Calculations on ordered CuSnAs$_{1.5}$Sb$_{0.5}$ (C2) with PET-OMat-S (machine-learned potential) yield a volume of the unit cell (16 atoms) of 414.8 Å³.
With DFT (PBE), we obtain for Hf2ZrTa3N6 (P-62m) a unit cell volume of 135.1 Å³ and a number of formula units Z of 1.
Calculations on PdIn (Pm$\bar{3}$m) with r2SCAN meta-GGA yield a unit cell volume (Z = 1) of 34.88 Å³.
Calculations on In$_2$GaN$_3$ (Pm) with PET-OMat-S (machine-learned potential) yield a unit cell volume of 174.7 Å³ and a number of atoms in the cell of 12.
With r2SCAN meta-GGA, we obtain for CaMn$_2$Sb$_2$ (P$\bar{3}$m1) a cell volume (5 atoms) of 132.0 Å³.
With r2SCAN meta-GGA, we obtain for ordered Ga$_{0.5}$Al$_{0.5}$SiO$_3$ (Fmm2) a cell volume of 1340 Å³ and a number of atoms in the cell of 80.
With r2SCAN+D4, we obtain for OH$_2$I$_2$ (P2$_1$) a unit cell volume (10 atoms) of 234.6 Å³.
Calculations on TaNb$_2$Si$_2$Ge$_4$ (P1) with DFT (PBEsol) yield a volume of the conventional unit cell (9 atoms) of 138.1 Å³.
With r2SCAN meta-GGA, we obtain for ZnIrF$_6$ (P$\bar{3}$1c) a unit cell volume of 196.2 Å³ and a number of atoms in the cell of 16.
With r2SCAN meta-GGA, we obtain for Ba$_2$CaS$_3$ (P$\bar{3}$m1) a unit cell volume of 177.6 Å³, a number of atoms in the cell of 6 and a volume per atom of 29.60 Å³.
With DFT (PBEsol), we obtain for TaW4 (Fmmm) a unit cell volume (Z = 4) of 320.8 Å³ and a volume per atom of 16.04 Å³.
Calculations on UNi2 (P63/mmc) with SevenNet-0 (machine-learned potential) yield a unit cell volume (Z = 4) of 172.2 Å³.